DFT results

compound	space group	case	theory	remark	result
AgBi7O8Cl8	P4mm	-	HSE06+D3	-	magnetization M 0.00 μ_B/atom
Ag2Au8Si	#44	-	r2SCAN	-	Vzz(Ag) -3.14 ×10²¹ V/m²; EFG asymmetry (Ag) 0.45; Vzz(Si) 3.64 ×10²¹ V/m²; EFG asymmetry (Si) 0.29
Ge2As2Te5	#164	free carriers (electrons)	HSE06 + SOC	-	(PF/τ)_max (300 K) 27 ×10¹⁰ W/(m K² s); (PF/τ)_max (600 K) 78 ×10¹⁰ W/(m K² s); (PF/τ)_max (900 K) 120 ×10¹⁰ W/(m K² s)
CaAgBiTe3	#11	-	r²SCAN+rVV10	-	Vzz(Ag) 2.56 ×10²¹ V/m²; EFG asymmetry (Ag) 0.11; Vzz(Ca) 0.95 ×10²¹ V/m²; EFG asymmetry (Ca) 0.88; absolute value of the nuclear quadrupole coupling constant of calcium 0.938 MHz; highest nuclear quadrupole resonance frequency of calcium 0.184 MHz
HfSi4C4Sn	#8	-	r²SCAN+rVV10	doubtful: it includes the strain energy of another functional's geometry	formation energy from the elements 0.12 eV/atom
Ca4SiAs	#123	-	r2SCAN	-	N(EF) 0.42 per eV per atom
Y2WCrC3	Cm	-	r2SCAN	-	N(EF) including spin-orbit coupling 0.42 per eV per atom; spin-orbit-corrected cohesive energy E_coh 6.36 eV/atom
half-Heusler TmNiSb(110) on a cubic FeSi(110) substrate	-	-	r²SCAN+rVV10	-	separation work 3.30 J m-2; closest atomic contact across the interface 2.31 Å; interfacial dipole shift -1.78 eV
Ag2HfSeO6	#146	-	HSE06	-	theoretical direct gap Eg,dir 2.110 eV; 50th-percentile optical transition energy 10.33 eV
Ca3LaSn12	P4/mmm	-	r2SCAN	-	modulus of elasticity in shear 27.3 GPa; modulus of elasticity 69.7 GPa; Poisson ratio (ν) 0.28; density 6.51 g/cm3; B 51.9 GPa; universal anisotropy index (5G_V/GR + KV/KR − 6) 0.15
BaMg2Sn2	#129	-	r²SCAN + SOC	The undoped crystal's own electrons and holes change the coefficient by 10 μV/K or more up to 10²¹ per cm³ at 300 K, up to 10²¹ at 600 K and up to 10²¹ at 900 K, and the second set's often at heavier doping and lower temperature too. Those values, of which some even have their sign reversed, hang on the overlap, and on giving electrons and holes the same relaxation time. r2SCAN can close a real gap. HSE06 gives these bands no gap	relaxation-time-normalized electrical conductivity of the undoped crystal parallel to the a axis at room temperature 260 ×10¹⁸ per Ω m s; relaxation-time-normalized electrical conductivity of the undoped crystal parallel to the a axis at 600 K 260 ×10¹⁸ per Ω m s; relaxation-time-normalized electrical conductivity of the undoped crystal parallel to the a axis at 900 K 260 ×10¹⁸ per Ω m s
red copper oxide (Cu2O)	#227	valence-band holes	r²SCAN + SOC	The undoped crystal's own electrons and holes change the coefficient by 10 μV/K or more up to 10¹⁸ per cm³ at 900 K, and the second set's often at heavier doping and lower temperature too. Those values hang on the gap, and on giving electrons and holes the same relaxation time. r2SCAN usually makes a gap too narrow. HSE06 gives these bands a gap of 2.55 eV	highest power factor normalised by the relaxation time at room temperature with a Seebeck coefficient of magnitude no less than 100 microvolts per K 11 ×10¹⁰ W/(m K² s)